{"formula": "LaSc2Ga4", "sg": "Immm", "xc": "r²SCAN", "energy above hull (E_hull) [meV per atom]": 44, "E_coh [eV/atom]": 4.03, "total DOS at the Fermi energy [per eV per atom]": 0.59, "bare Sommerfeld coefficient [mJ/(mol K²)]": 9.66, "calculated density [g/cc]": 5.54}
{"formula": "Ca2Pd2Ga", "sg": "#71", "xc": "r²SCAN", "energy above hull (E_hull) [meV per atom]": 18, "E_coh [eV/atom]": 3.82, "total DOS at the Fermi energy [per eV per atom]": 0.43, "bare Sommerfeld coefficient [mJ/(mol K²)]": 5.05, "calculated density [g/cc]": 5.60}
{"formula": "Ca3ScIn12", "sg": "#123", "xc": "r²SCAN", "energy above hull (E_hull) [meV per atom]": 29, "E_coh [eV/atom]": 2.85, "total DOS at the Fermi energy [per eV per atom]": 0.41, "bare Sommerfeld coefficient [mJ/(mol K²)]": 15.4, "calculated density [g/cc]": 6.45}
{"formula": "Pd2AgB", "sg": "#160", "xc": "r²SCAN", "energy above hull (E_hull) [meV per atom]": 64, "E_coh [eV/atom]": 4.46, "total DOS at the Fermi energy [per eV per atom]": 0.22, "bare Sommerfeld coefficient [mJ/(mol K²)]": 2.08, "calculated density [g/cc]": 9.77}
{"formula": "SrAu4GaAl8", "sg": "#99", "xc": "r²SCAN", "energy above hull (E_hull) [meV per atom]": 0.0, "E_coh [eV/atom]": 3.89, "total DOS at the Fermi energy [per eV per atom]": 0.30, "bare Sommerfeld coefficient [mJ/(mol K²)]": 9.9, "calculated density [g/cc]": 7.22, "ΔEf with SOC [eV/atom]": -0.568}
{"formula": "Co5Ru", "sg": "#8", "xc": "r²SCAN", "energy above hull (E_hull) [meV per atom]": 114, "E_coh [eV/atom]": 4.87, "total DOS at the Fermi energy [per eV per atom]": 0.65, "bare Sommerfeld coefficient [mJ/(mol K²)]": 9.18, "calculated density [g/cc]": 9.69}
{"formula": "Sr17Ca12", "sg": "#217", "xc": "r²SCAN", "energy above hull (E_hull) [meV per atom]": 31, "E_coh [eV/atom]": 1.89, "total DOS at the Fermi energy [per eV per atom]": 0.92, "bare Sommerfeld coefficient [mJ/(mol K²)]": 63.2, "calculated density [g/cc]": 2.18}
{"formula": "Ca2CuGe", "sg": "#11", "xc": "r²SCAN", "energy above hull (E_hull) [meV per atom]": 93, "E_coh [eV/atom]": 3.44, "total DOS at the Fermi energy [per eV per atom]": 0.50, "bare Sommerfeld coefficient [mJ/(mol K²)]": 4.68, "calculated density [g/cc]": 3.68}
{"formula": "Sr3Ag3Au8", "sg": "#71", "xc": "r²SCAN", "energy above hull (E_hull) [meV per atom]": 21, "E_coh [eV/atom]": 3.47, "total DOS at the Fermi energy [per eV per atom]": 0.27, "bare Sommerfeld coefficient [mJ/(mol K²)]": 9.0, "calculated density [g/cc]": 11.45, "ΔEf with SOC [eV/atom]": -0.511}
{"formula": "Ni6ZnAl3", "sg": "#11", "xc": "r²SCAN", "energy above hull (E_hull) [meV per atom]": 36, "E_coh [eV/atom]": 4.48, "total DOS at the Fermi energy [per eV per atom]": 0.45, "bare Sommerfeld coefficient [mJ/(mol K²)]": 10.7, "calculated density [g/cc]": 7.25}
{"formula": "ScZrAl2", "sg": "Pmmm", "xc": "r²SCAN", "energy above hull (E_hull) [meV per atom]": 43, "E_coh [eV/atom]": 4.69, "total DOS at the Fermi energy [per eV per atom]": 0.66, "bare Sommerfeld coefficient [mJ/(mol K²)]": 6.24, "calculated density [g/cc]": 4.09}
{"formula": "Y12Co6Pt", "sg": "Im-3", "xc": "r²SCAN", "energy above hull (E_hull) [meV per atom]": 81, "E_coh [eV/atom]": 4.55, "total DOS at the Fermi energy [per eV per atom]": 0.83, "bare Sommerfeld coefficient [mJ/(mol K²)]": 37.2, "calculated density [g/cc]": 6.07, "ΔEf with SOC [eV/atom]": -0.151}
{"formula": "Mn3Pd12Ag", "sg": "#123", "xc": "r²SCAN", "energy above hull (E_hull) [meV per atom]": 8, "E_coh [eV/atom]": 4.14, "total DOS at the Fermi energy [per eV per atom]": 0.87, "bare Sommerfeld coefficient [mJ/(mol K²)]": 32.8, "calculated density [g/cc]": 10.71}
{"formula": "Ca2Rh4PdSb3", "sg": "#115", "xc": "r²SCAN", "energy above hull (E_hull) [meV per atom]": 54, "E_coh [eV/atom]": 4.45, "total DOS at the Fermi energy [per eV per atom]": 0.67, "bare Sommerfeld coefficient [mJ/(mol K²)]": 15.9, "calculated density [g/cc]": 7.90, "ΔEf with SOC [eV/atom]": -0.680}
{"formula": "Ni2RuZnC", "sg": "#123", "xc": "r²SCAN", "energy above hull (E_hull) [meV per atom]": 93, "E_coh [eV/atom]": 4.97, "total DOS at the Fermi energy [per eV per atom]": 0.16, "bare Sommerfeld coefficient [mJ/(mol K²)]": 1.85, "calculated density [g/cc]": 8.81}
{"formula": "Mg6Ir2Pt", "sg": "P-3m1", "xc": "r²SCAN", "energy above hull (E_hull) [meV per atom]": 42, "E_coh [eV/atom]": 3.80, "total DOS at the Fermi energy [per eV per atom]": 0.20, "bare Sommerfeld coefficient [mJ/(mol K²)]": 4.32, "calculated density [g/cc]": 8.11, "ΔEf with SOC [eV/atom]": -0.427}